Q: What does HSE give for Al4N3P (Pm) (-1.5% biaxial strain in the (001) plane)?
A: The lowest zone-center optical phonon frequency (negative if imaginary) is 160.7 cm-1.

Q: What does GAM give for Au6AgIn2(1 0 0) surface (P4_2/mnm, tetragonal) (17.8 Å film)?
A: The electronic DOS in a window of about ±0.2 eV centered on the Fermi energy is 0.315 states/eV per atom.

Q: What does r²SCAN give for SrCa2ZnO4 (Cmcm)?
A: The mh* along c is 1.5 m₀, the hole effective mass along a is 3.0 m₀ and the hole effective mass along the b axis is 6.2 m₀.

Task: estimate the r²SCAN result for SrCo2NbN3 (Cmcm, orthorhombic).
Answer: ΔEf -0.55 eV atom⁻¹

Q: What does r²SCAN give for SrYCuS3 (Cmcm, orthorhombic)?
A: The Fröhlich coupling constant α for electrons is 1.71, the polaronic binding energy of a conduction electron is 56 meV, the polaron-renormalized electron effective mass is 0.91 m₀, the Fröhlich α (holes) is 2.02, the hole polaron stabilization energy is 66 meV and the hole-polaron mass m_pol is 1.3 m₀.

Task: estimate the r2SCAN+rVV10 result for Sr6As3P (P2_1/c, monoclinic).
Answer: shear elastic modulus 12.7 GPa, Young modulus 34.2 GPa, Poisson's ratio ν 0.34, density 3.79 g/cm3, K 34.5 GPa and universal anisotropy index A^U 2.4

Task: estimate the r²SCAN result for C40 tantalum disilicide (P6_422, hexagonal).
Answer: percentage change in lattice constant a for a volume change of 1% 0.37 and percentage change in lattice constant c for a volume change of 1% 0.26

Task: estimate the r²SCAN result for LaAuAl4 (Cmcm, orthorhombic).
Answer: average net Bader charge per La atom 1.22 e, average net Bader charge per Au atom -3.53 e and average net Bader charge per Al atom 0.58 e

Q: What does r2SCAN+rVV10 shifted to the HSE06 gap give for BaMnSiSe4 (P2_1/m, monoclinic)?
A: The refractive index at 589 nm for light polarized at 49° to a is 2.60, the n(589 nm) at 33° from the b axis is 2.62 and the RI at 589 nm (23° from the c axis) is 2.66.

Task: estimate the r2SCAN+rVV10 result for RbCuHfTeS2 (Cmcm, orthorhombic).
Answer: E above hull 45 meV per atom, cohesive energy per atom 4.64 eV atom⁻¹, density 5.55 g/cm3 and E_form (SOC) -1.248 eV atom⁻¹

Task: estimate the r2SCAN+U result for Cu2TiV3(PO4)6 (P1, triclinic).
Answer: mean Bader atomic volume of copper 11.9 Å^3, mean Bader atomic volume of titanium 6.8 Å^3, mean Bader atomic volume of vanadium 7.1 Å^3, mean Bader atomic volume of phosphorus 2.8 Å^3 and mean Bader atomic volume of oxygen 15.0 Å^3

Task: estimate the r2SCAN+rVV10 result for Pb3CdCl8 (C222, orthorhombic).
Answer: E above hull 94 meV per atom, cohesive energy per atom 3.12 eV atom⁻¹, density 4.36 g/cm3 and E_form (SOC) -1.283 eV atom⁻¹

Task: estimate the r2SCAN+SOC result for SrMg2P2 (P-3m1, trigonal).
Answer: intrinsic a-axis conductivity per unit relaxation time (σa/τ) at T = 900 K 0.00028 ×10¹⁸ per Ω m s and intrinsic electrical conductivity in the c direction divided by the relaxation time at 900 K 0.00011 ×10¹⁸ per Ω m s

Q: What does r2SCAN+SOC give for electrons in the conduction band of MoSb2O6 (P-1, triclinic)?
A: The thermopower at 600 K for a doping level of 1e+18 cm⁻³ is -635 uV/K, the thermopower at 600 K for a doping level of 1e+19 cm⁻³ is -436 uV/K, the thermopower at 600 K for a doping level of 1e+20 cm⁻³ is -238 uV/K and the thermopower at 600 K for a doping level of 1e+21 cm⁻³ is -53 uV/K.

Task: estimate the r²SCAN result for a neutral ruthenium vacancy in FeSi-type RuGe (Ru-rich).
Answer: formation energy before relaxation 1.24 eV and ΔM_net 0.0 μB

Q: What does r²SCAN give for Ba2MgSbO6 (R-3m, rhombohedral)?
A: The O-projected spin moment magnitude from a calculation with spin-orbit coupling is 0.16 μB and the total spin magnetic moment with spin-orbit coupling is 1.00 μB per formula unit.

Task: estimate the r2SCAN+rVV10 result for RbLiErCl5 (C2/c, monoclinic).
Answer: n-type DOS effective mass 2.6 m₀, effective density of states in the conduction band at room temperature 1.1e+20 cm⁻³, energy difference between the first and second conduction bands 0.12 eV, mh* 7.0 m₀, valence-band density-of-states effective mass 8.4 m₀ and Nv at room temperature 6.1e+20 cm⁻³

Task: estimate the r2SCAN+U result for MgPuF6 (C2/m, monoclinic).
Answer: E above hull 59 meV per atom and density 4.74 g/cm3

Task: estimate the r²SCAN result for Sr3Ir (Cmcm, orthorhombic) (wavelength: 800, thickness: 10).
Answer: lowest plasma energy ħω_p over all polarisations 2.05 eV, ratio of the two largest principal plasma energies (smaller/larger) 0.89, reflectance at 800 nm 49 %, LSPR quality factor −ε′/ε″ (λ = 800 nm) 0.00, lightness in CIE L*a*b* colour space 75 and colour coordinate a* 0.00

Q: What does r²SCAN give for kagome iron monostannide (P6/mmm, hexagonal)?
A: The shear elastic modulus is 53 GPa and the Young modulus is 134 GPa.

Task: estimate the r2SCAN+SOC result for electrons in the conduction band of rhombohedral boron nitride.
Answer: (PF/τ)_max (300 K) 18 ×10¹⁰ W/(m K² s), (PF/τ)_max (600 K) 51 ×10¹⁰ W/(m K² s) and (PF/τ)_max (900 K) 97 ×10¹⁰ W/(m K² s)

Task: estimate the r2SCAN+U result for SnV(PO4)2 (P2_1/m, monoclinic).
Answer: E above hull 87 meV per atom, density 4.14 g/cm3 and E_form (SOC) -2.314 eV atom⁻¹

Q: What does r2SCAN+U give for cuprosklodowskite (CuU2Si2O10(OH)2·6H2O)?
A: The VBM offset between the two spin channels is 0.00 eV and the CBM offset between the two spin channels is 0.00 eV.

Task: estimate the r²SCAN result for Y3Ir2PdIn2Sn(1 3 1) surface (Amm2, orthorhombic) (terminated by Pd0.5In (out of PdIn) over Y).
Answer: E_vac − EF 3.92 eV